DFT-PBEsol predicts that platinum cobalt germanide (PtCo2Ge4) [R-3m] has a unit cell volume (hexagonal axes) of 309.5 Å³ and a number of atoms in the cell of 21.

DFT-r2SCAN predicts that the Re-Co-Ir compound Re3CoIr [Cmcm] has a unit cell volume (Z = 4) of 274.8 Å³.

DFT-r2SCAN gives the Y-Mn-Bi compound YMnBi2 [P-3m1] a unit cell volume (Z = 1) of 112.7 Å³.

DFT-PBE predicts that strontium bismuth oxide (Sr3BiO) [Pm-3m] has a unit cell volume (Z = 1) of 141.4 Å³.

PET-MAD-S 1.6 (machine-learned potential) gives the Ti-Mo compound TiMo3 [P4/mmm] a unit cell volume (4 atoms) of 63.27 Å³ and a volume per atom of 15.82 Å³.

vdW-DF3-opt2 gives Th7Rh3 [P63mc] a unit cell volume (Z = 2) of 537.0 Å³.

HSE03+SOC predicts that TiMo3C2P2 [P3m1] has a unit cell volume of 98.67 Å³ and a number of atoms in the cell of 8.

DFT-PBE predicts that HfNbN2 [C2/m] has a unit cell volume (16 atoms) of 179.9 Å³.

DFT (LDA) gives gallium aluminum arsenide (GaAlAs2) [P2_1/m] a unit cell volume of 181.7 Å³ and a number of formula units Z of 2.

DFT-r2SCAN gives Ba7B38O6 [R-3] a unit cell volume (hexagonal axes, 153 atoms) of 1701 Å³ and a volume per atom of 11.12 Å³.

r2SCAN+rVV10 gives Sr8Bi5Sb [I-4] a unit cell volume of 1023 Å³ and a number of atoms in the cell of 28.

DFT-r2SCAN gives CuBS2 [P-4m2] a unit cell volume (4 atoms) of 56.44 Å³ and a volume per atom of 14.11 Å³.

r2SCAN+rVV10 predicts that the Sr-Ag-Bi compound Sr2AgBi [Fm-3m] has a unit cell volume of 507.8 Å³, a number of formula units Z of 4 and a volume per atom of 31.74 Å³.

MACE-MPA-0 (machine-learned potential) predicts that In2AlGaS6 [R3] has a unit cell volume (hexagonal axes) of 610.1 Å³ and a number of atoms in the cell of 30.

r2SCAN+rVV10 predicts that cesium calcium arsenide (CsCaAs) [P6_3/mmc] has a unit cell volume (Z = 2) of 236.5 Å³ and a volume per atom of 39.41 Å³.

rigid-ion Morse (force field) gives moganite (SiO2) [C2/c] (remark: doubtful) a unit cell volume (36 atoms) of 434.7 Å³.